First-principles data

- Ni3V4 (space group No. 191): HSE06 unit cell volume (Z = 1) 82.56 Å³
- W2ZnMgO8 (space group No. 3): GGA-PBEsol unit cell volume 131.6 Å³, number of atoms in the cell 12, volume per atom 10.96 Å³
- K2SeF2Cl4 (space group I4/mmm): TPSS conventional cell volume (18 atoms) 473.1 Å³
- ZnSnAs2 (space group P3m1): PBE+D3(BJ) volume of the conventional unit cell 102.2 Å³, number of formula units Z 1
- AlGa2In3P6 (space group No. 8): GFN1-xTB (tight binding) cell volume 574.7 Å³, number of formula units Z 2, volume per atom 23.95 Å³
- VCr2LiO6 (space group No. 146): r²SCAN volume of the unit cell (hexagonal axes, Z = 3) 285.6 Å³
- NbCoSn (space group F-43m): PET-OMat-S (machine-learned potential) cell volume (12 atoms) 213.3 Å³, volume per atom 17.77 Å³
- Rb4ZnSb2 (space group R-3m): r²SCAN cell volume (hexagonal axes, 21 atoms) 1004 Å³